Simulation summary

monoclinic PtCo2Ir2Al5 in Cm, no. 8 by PBEsol+DMFT (remark: doubtful: the cells may differ in a second way, such as a distortion that only some of them made, so their differences needn't come from the stated change) → electronic heat capacity coefficient 8.06 mJ/(mol K²)
orthorhombic cobalt monoboride (CoB) in Pnma, no. 62, +1.6% biaxial strain in (001), no Poisson relaxation by PBEsol+DMFT → electronic heat capacity coefficient 0.894 mJ/(mol K²) [experiment: unstrained CoB (Pnma): Sommerfeld coefficient 0.66 mJ/(mol K²)]
orthorhombic bismuth nickelate (BiNiO3) in Imma, no. 74 by PBEsol+DMFT → electronic heat capacity coefficient 13.250 mJ/(mol K²)
tetragonal NbVCu2Ge4 in P4mm, no. 99 by PBEsol+DMFT → electronic heat capacity coefficient 7.776 mJ/(mol K²)
tetragonal Hf4RhZn in P4/mmm, no. 123, (001) plane strained biaxially by +2% by PBEsol+DMFT → electronic heat capacity coefficient 8.334 mJ/(mol K²)
LiNiP in P4/nmm by PBEsol+DMFT → electronic heat capacity coefficient 5.358 mJ/(mol K²)
orthorhombic LuNi in Pnma, no. 62 by PBEsol+DMFT → electronic heat capacity coefficient 3.286 mJ/(mol K²)
tetragonal Ru4CoAl5 in P4/mmm, no. 123 by PBEsol+DMFT → electronic heat capacity coefficient 20.14 mJ/(mol K²)
In4Fe3RuGa4 in Imm2 by PBEsol+DMFT → electronic heat capacity coefficient 69.35 mJ/(mol K²)
orthorhombic Hf3RhCo2 in Cmmm, no. 65, (010) facet, 13.4 Å thick film by PBEsol+DMFT → electronic heat capacity coefficient 19.344 mJ/(mol K²)
B20 MnSi in P213, +1.5% uniaxial strain along [001], other dimensions held by PBEsol+DMFT → electronic heat capacity coefficient 11.502 mJ/(mol K²) [experiment: unstrained MnSi (P213): Sommerfeld coefficient 36 mJ/(mol K²) (from C/T extrapolated to 0 K)]
MgNbRh2 in P4/mmm by PBEsol+DMFT → electronic heat capacity coefficient 9.104 mJ/(mol K²)
Hf3Ti2In in Cmmm by PBEsol+DMFT → electronic heat capacity coefficient 19.602 mJ/(mol K²)
LiMoPO in Pmma, -1.2% biaxial strain in the (100) plane by PBEsol+DMFT → electronic heat capacity coefficient 13.200 mJ/(mol K²)
MnP-type molybdenum monoarsenide (MoAs) in Pnma, no. 62 by PBEsol+DMFT → electronic heat capacity coefficient 2.946 mJ/(mol K²)
trigonal TaMoSi4C6 in P3m1, no. 156 by PBEsol+DMFT → electronic heat capacity coefficient 10.31 mJ/(mol K²)